Simulation summary

Within LDA+SOC, As2MnPdSr [I-4m2, No. 119] (remark: other calculations of this phase find no net moment) is found to have a total spin moment per formula unit of 3.13 μB.
Within rev-vdW-DF2, BrSbSe [Pnma, No. 62] is found to have a total spin moment per formula unit of 0.00 μB.
Ba3CaGe4H4Rh4 [P4/mmm, No. 123] was studied in r²SCAN, where its total spin moment per formula unit equals 0.00 μB.
Mn2S3 [R-3c, No. 167] was studied in AM05, where its total spin moment per formula unit equals 0.00 μB.
Within r²SCAN, GeOs2Sc [Fm-3m, No. 225] is found to have a total spin moment per formula unit of 0.00 μB.
Within PBEsol+SOC, CsNiO2Rb [Cmcm, No. 63] (remark: another spin order may be lower) is found to have a total spin moment per formula unit of 2.00 μB.
Within r²SCAN+rVV10, behoite (BeH2O2) is found to have a total spin moment per formula unit of 0.00 μB.
CoMn6Ni [P-6m2, No. 187] was studied in GGA-PBEsol, where its total spin moment per formula unit equals 0.00 μB.
Al3Co2Nb3 [P-62m, No. 189] was studied in r²SCAN (remark: another spin order may be lower), where its total spin moment per formula unit equals 2.26 μB.
Within r²SCAN+U, FHMnO [Pmn2_1, No. 31] is found to have a total spin moment per formula unit of 0.00 μB.
As3S6Sc7 [P-31m, No. 162] was studied in r²SCAN, where its total spin moment per formula unit equals 0.00 μB.
Within r²SCAN, K3Pt4In2 [C2/c] is found to have a total spin moment per formula unit of 0.00 μB.
Within HSE, Ni2Np [R-3m, No. 166] is found to have a total spin moment per formula unit of 0.00 μB.
K4Mn3O6 [P-1, No. 2] was studied in PBE+U, where its total spin moment per formula unit equals 0.00 μB.
Within r²SCAN+rVV10, F6RuTi [R-3, No. 148] is found to have a total spin moment per formula unit of 0.00 μB.
Within r²SCAN+rVV10, 1T-ZrS2 [P-3m1] is found to have a total spin moment per formula unit of 0.00 μB.
CaLaPt2 [Amm2, No. 38] was studied in r²SCAN, where its total spin moment per formula unit equals 0.00 μB.
Within r²SCAN+rVV10, BrFeI5La [P1, No. 1] is found to have a total spin moment per formula unit of 0.00 μB.
Within r²SCAN+rVV10, F5TiTl [Pnma, No. 62] is found to have a total spin moment per formula unit of 0.00 μB.
Li4CuNpO6 [C2] was studied in r²SCAN, where its total spin moment per formula unit equals 0.00 μB.
Within r²SCAN, Fe2Hf3Ni2Si4 [Imm2, No. 44] is found to have a total spin moment per formula unit of 0.00 μB.
wurtzite AlAs [P6_3mc, No. 186] was studied in r²SCAN+rVV10, where its total spin moment per formula unit equals 0.00 μB.
Within r²SCAN, C4NbScZr2 [Cmmm, No. 65] is found to have a total spin moment per formula unit of 0.00 μB.
HfSe4Ta [P2_1/m, No. 11] was studied in r²SCAN+rVV10, where its total spin moment per formula unit equals 0.00 μB.
Bi2Fe2Ra [I4/mmm, No. 139] was studied in HSE (remark: another spin order may be lower), where its total spin moment per formula unit equals 5.81 μB.
Within LDA, GaO4Sb [Cmmm, No. 65] is found to have a total spin moment per formula unit of 0.00 μB.
Np2PaRb3Te6 [C2/m, No. 12] was studied in r²SCAN+rVV10, where its total spin moment per formula unit equals 10.00 μB.
Within r²SCAN, Os2SiO4(PO4)2 [C2/c] is found to have a total spin moment per formula unit of 0.00 μB.
Within r²SCAN, Hf2CH2 [P-3m1, No. 164] is found to have a total spin moment per formula unit of 0.00 μB.
Within r²SCAN, NiP2Zr [P4/nmm, No. 129] is found to have a total spin moment per formula unit of 0.00 μB.
As2HeK4Zn [R-3m, No. 166] was studied in r²SCAN, where its total spin moment per formula unit equals 0.00 μB.
UAs2 [P4/nmm] was studied in HSE06+D3 (remark: in its own antiferromagnetic order), where its total spin moment per formula unit equals 0.00 μB.